DFT results

tetragonal NbWPd in P4/nmm was studied in r2SCAN meta-GGA, where its mean atomic volume equals 16.2 Å^3/atom.
Within r2SCAN meta-GGA, orthorhombic Zr4FeSe in Pnma is found to have a mean atomic volume of 19.6 Å^3/atom.